Simulation summary

Calculations on C₆H₈N₆ (C2/c) with r2SCAN+rVV10 yield a density-of-states mass of conduction electrons of 6.2 m0, a conduction-band effective DOS at 300 K of 3.8e+20 cm^-3, an energy separation to the next conduction band of 0.00 eV, an effective mass (holes) of 3.1 m0, a hole density-of-states effective mass of 6.0 m0 and a NV (300 K) of 3.6e+20 cm^-3. With DFT (r2SCAN), we obtain for GaPd₆Sc₂ (R3̄m) a ⟨q_Bader⟩(Sc) of 1.71 e, a ⟨q_Bader⟩(Pd) of -0.66 e and a ⟨q_Bader⟩(Ga) of 0.54 e. With r2SCAN + SOC, we obtain for CuN₃ (I4₁/amd) (remark: The undoped crystal's own electrons and holes change the coefficient by 10 μV/K or more up to 10¹⁸ per cm³ at 900 K, and the second set's often at heavier doping and lower temperature too. Those values hang on the gap, and on giving electrons and holes the same relaxation time. r2SCAN usually makes a gap too narrow. HSE06 gives these bands a gap of 2.03 eV) an intrinsic Seebeck coefficient along the a axis at 600 K of 77 μV K⁻¹, an intrinsic Seebeck coefficient along the a axis at 900 K of 61 μV K⁻¹, an undoped thermopower at 600 K with ∇T along c of -145 μV K⁻¹ and an undoped thermopower at 900 K with ∇T along c of -81 μV K⁻¹. With r2SCAN+rVV10 shifted to the HSE06 gap, we obtain for CrZnRb₂S₄ (Fddd) a n∞ of 2.14, an ε∞ of 4.57, a refractive index at 589 nm of 2.35, a double refraction at long wavelengths of 0.154, a birefringence Δn at 589 nm of 0.171 and a direct absorption edge (α = 1 μm⁻¹) of 2.37 eV. Calculations on Cd₃MgSeS₃ (R3m) with hybrid DFT (HSE06) (remark: doubtful: it includes the strain energy of another functional's geometry) yield an energy relative to the composition-weighted average of MgCd₃S₄ and MgCd₃Se₄ in their P4̄3m forms of 4.979 meV per atom. Calculations on CdAgKSe₂ (Cmme) with r2SCAN+rVV10 shifted to the HSE06 gap yield a theoretical absorption onset relative to the band gap of 0.67 eV, a direct absorption edge (α = 10 μm⁻¹) of 3.26 eV, a direct-transition absorption coefficient α(589 nm) of 0.00 per μm and an ideal solar conversion efficiency of a 0.5 micron thick PV cell without phonon-assisted absorption of 6.1 %. With DFT (r2SCAN), we obtain for the In₅Se(010) surface (Cm) (3.8 Å thick film) (remark: doubtful: the cells may differ in a second way, such as a distortion that only some of them made, so their differences needn't come from the stated change) a DOS near EF (about ±0.2 eV) of 0.573 states/eV per atom. Calculations on GaMn₂O₄ (P4₁22) with r2SCAN+U yield a mh* (ab plane) of 46 m0 and a mh* along c of 7.6 m0. Calculations on FeLiP₂O₇ (C2) with r2SCAN+U shifted to the HSE06 gap yield a direct absorption edge (α = 1 μm⁻¹) of 4.06 eV, a theoretical absorption onset relative to the band gap of 0.00 eV, a direct absorption edge (α = 10 μm⁻¹) of 4.18 eV, a direct-transition absorption coefficient α(589 nm) of 0.00 per μm and an ideal solar conversion efficiency of a 0.5 micron thick PV cell without phonon-assisted absorption of 0.0 %. Calculations on Ti4CN3 (P2/c) with DFT (r2SCAN) yield a maximum ρλ over the transport axes of 23.5 ×10⁻¹⁶ Ω m². Calculations on ScCuSi (Pnma) with DFT (r2SCAN) yield a density of states at the Fermi level of 0.30 per eV per atom. With r2SCAN + SOC, we obtain for C₁₄H₁₅N₃ (Cc) a magnitude of the valence-band spin splitting of 0.00 meV and a conduction-band spin splitting Δc of 0.00 meV. With DFT-LDA, we obtain for SnCuAsTe (R3m) a lowest zone-centre optic mode frequency (negative when imaginary) of 39.77 cm-1. Calculations on Pd₄NbTi (Pmmm) with DFT (r2SCAN) yield a shear modulus of 58.2 GPa, a tensile modulus of 159 GPa, a Poisson ratio of 0.36, a crystal density of 10.2 g/cm3, a bulk modulus B of 188 GPa and an A^U of 3.2. With DFT (r2SCAN), we obtain for Ag2Se2O7 (P-1) a C24 of -1.5 GPa, a C25 of -1.8 GPa, a C26 of -7.3 GPa, a C34 of 11.5 GPa, a C35 of -4.1 GPa and a C36 of -1.3 GPa. With DFT (r2SCAN), we obtain for Ni₂CaGe (P6₃/mmc) a perceptual lightness L* of 72, a color coordinate a* of 7, a b* (CIELAB color) of -5 and a CIELAB chroma of 9.